Computed values

Compound, Space group, Case, Method, Remark, Result
La-Ni-Ga compound LaNiGa₆, "P4/mmm, #123", -, r2SCAN, -, permittivity at 633 nm (ε1) 3.6; permittivity at 633 nm (ε2) 25
C₁₀H₈Br₂CuI₂N₂, "C2/c, #15", -, r²SCAN+rVV10, -, energy above hull 301 meV/atom; cohesive energy 4.62 eV/atom; density 2.89 g/cm³; formation energy with spin-orbit coupling -0.005 eV/atom
La3Pd4Cu2, C2/m, -, r2SCAN, -, absorption of a small sphere in water (400 to 700 nm) 15 μm²/μm³; absorption of a small sphere in water (700 to 1350 nm) 7.3 μm²/μm³
Sr-Pt-Au compound SrPtAu₁₁, "C2/m, #12", -, r2SCAN, -, formation energy -0.2 eV/atom
Ba-Pd-Pt-In compound Ba₈Pd₂PtIn, "P2/m, #10", -, r2SCAN, -, plasma frequency 1.74 eV; rms Fermi velocity 3.09 ×10⁵ m/s; resistivity times mean free path 53.1 ×10⁻¹⁶ Ω m²; lowest plasma frequency 1.50 eV; highest plasma frequency 1.86 eV; resistivity times mean free path along best axis 47.5 ×10⁻¹⁶ Ω m²
BeSnP2, I-42d, "Be vacancy, in the growth that favours it most", r²SCAN with HSE06 band edges, further charges may be stable, formation energy with Fermi level in mid gap 2.24 eV
pyrite-type MgSe₂, -, oxygen substituting for selenium, r²SCAN with HSE06 band edges, -, emission width at 300 K (hole capture at charge -2) 0.39 eV
chromium vanadium sulfide CrV₂S₆, "P2/c, #13", at 600 K, r²SCAN+rVV10, -, lattice thermal conductivity (a) 1.8 W/(m K); lattice thermal conductivity (b) 3.5 W/(m K); lattice thermal conductivity (c) 2.0 W/(m K)
UPr₃O₆Cl₃, "P6₃/m, #176", at 600 K, r2SCAN, -, cubic forces at classical thermal displacements percent of harmonic 19; four phonon percent of heat carrying phonons scattering 12; tunnelling percent of conductivity 42
zinc indium gallium oxide ZnInGaO₄, "R3m, #160", rhodium substituting for zinc, r²SCAN with HSE06 band edges, further charges may be stable, emission width at 300 K (electron capture at charge +2) 0.63 eV
FeOCl, "Pmmn, #59", on the r2SCAN+U+rVV10 structure, PBEsol with its own U and V, -, spin moment of Fe 3.82 μB
cobalt nickel arsenide Co₃NiAs₁₂, "R-3, #148", -, r2SCAN, -, states at the Fermi level per eV per atom of its element (Co 3d) 0.53; states at the Fermi level per eV per atom of its element (Ni 3d) 0.71; states at the Fermi level per eV per atom of its element (As 4s) 0.051; states at the Fermi level per eV per atom of its element (As 4p) 0.14